- LiTcBr$_{6}$ in C2/m: r2SCAN+rVV10 energy above hull 87 meV/atom, cohesive energy 2.86 eV/atom, states at Fermi level 0.52 per eV per atom, unenhanced Sommerfeld coefficient 9.76 mJ/(mol K²), density 4.55 g/cm³
- Gd3Ni2Hg2 in Cmmm: DFT-r2SCAN energy above hull 12 meV/atom, cohesive energy 3.64 eV/atom, states at Fermi level 0.62 per eV per atom, unenhanced Sommerfeld coefficient 10.29 mJ/(mol K²), density 10.64 g/cm³, formation energy with spin-orbit coupling -0.497 eV/atom